formula  symmetry  system  functional  result
indium sesquioxide (In₂O₃)  Pbcn  +1.5% isotropic strain within the (010) plane  hybrid DFT (HSE06)  longest O–neighbour distance in the first coordination sphere 2.331 Å; perpendicular strain ε⊥ along the (010) normal -1.274 %
C₆H₇NO₃  P2₁/m  under 1.5 GPa  r2SCAN+D3(BJ)  longest O–neighbour distance in the first coordination sphere 1.448 Å; volume change -8.088 %